| compound | symmetry | theory | remark | result |
|---|---|---|---|---|
| ZrSe2S | P21/m | r2SCAN+rVV10 | - | unit cell volume 187.9 Å³; number of atoms in the cell 8 |
| Pr2Ni3Ge5 | Ibam | DFT (r2SCAN) | - | cell volume 690.8 Å³; number of formula units Z 4 |
| orthorhombic CP₂Si | Pmn2₁, #31 | rev-vdW-DF2 | - | unit-cell volume (8 atoms) 117.8 Å³ |
| cubic Cu₆S₈TaV | F4̄3m, #216 | DFT (r2SCAN) | - | unit cell volume (64 atoms) 1285 Å³; volume per atom 20.08 Å³ |
| LiBiTeO6 | Imma | DFT (PBEsol) | - | unit cell volume (36 atoms) 558.1 Å³; volume per atom 15.50 Å³ |
| TiNb3CN3 | P3m1 | PET-MAD-S 1.6 (machine-learned potential) | - | unit-cell volume (8 atoms) 86.35 Å³ |
| hexagonal C₂CaO₆Sn | P6₃/mmc, #194 | DFT (r2SCAN) | - | unit cell volume 270.4 Å³; number of formula units Z 2 |
| orthorhombic Cs₂PbSi | Cmcm, #63 | DFT (PBEsol) | - | conventional cell volume 660.0 Å³; number of atoms in the cell 16; volume per atom 41.25 Å³ |
| orthorhombic Rh₃Sc₂Si₅ | Ibam, #72 | DFT (r2SCAN) | - | unit cell volume (40 atoms) 617.6 Å³ |
| rhombohedral Ag₂Cl₆NaSb | R3̄, #148 | r2SCAN+rVV10 | - | volume of the conventional unit cell (hexagonal axes, 30 atoms) 753.9 Å³ |
| PdRu11O48 | C2 | r2SCAN+rVV10 | - | volume of the conventional unit cell (120 atoms) 1717 Å³; volume per atom 14.31 Å³ |
| trigonal CO₄Si | P3̄m1, #164 | r2SCAN+rVV10 | - | unit cell volume (24 atoms) 353.8 Å³ |
| monoclinic GeN₂OSi | Cc, #9 | DFT (PBE) | - | unit-cell volume 263.8 Å³; number of atoms in the cell 20 |
| orthorhombic Sb₄Sc₃Ti | Cmmm, #65 | DFT (r2SCAN) | - | unit cell volume 392.5 Å³; number of formula units Z 2 |
| tetragonal AlMo | P4/nmm, #129 | r2SCAN-L | - | cell volume V (4 atoms) 60.94 Å³ |
| trigonal CuLiMgTe₂ | P3m1, #156 | r2SCAN+rVV10 | - | cell volume V 111.4 Å³; number of atoms in the cell 5; volume per atom 22.28 Å³ |
| orthorhombic Al₃N₂W | Imm2, #44 | LAK | - | volume of the conventional unit cell (12 atoms) 137.3 Å³; volume per atom 11.44 Å³ |
| orthorhombic Al₅As₂Sb₃ | Imm2, #44 | GAM | - | conventional cell volume 560.0 Å³; number of formula units Z 2; volume per atom 28.00 Å³ |
| B6P | R-3m | PBE0 | - | unit cell volume (hexagonal axes, Z = 6) 363.3 Å³; volume per atom 8.650 Å³ |
| rhombohedral CrFe₃Zr₂ | R3̄m, #166 | DFT (PBEsol) | not the ground state | cell volume V (hexagonal axes) 245.8 Å³; number of formula units Z 3 |
| MnPd6Cu2 | C2/m | DFT (r2SCAN) | - | volume of the unit cell 255.4 Å³; number of atoms in the cell 18 |
| monoclinic NbPtS₆Ta | Cm, #8 | r2SCAN+D3(BJ) | - | cell volume V 362.5 Å³; number of formula units Z 2 |
| kullerudite (NiSe₂) | - | DFT (r2SCAN) | - | conventional cell volume (6 atoms) 111.9 Å³; volume per atom 18.65 Å³ |
| monoclinic MoS₅TeW₂ | Cm, #8 | GFN1-xTB (tight binding) | - | volume of the conventional unit cell 318.8 Å³; number of atoms in the cell 18; volume per atom 17.71 Å³ |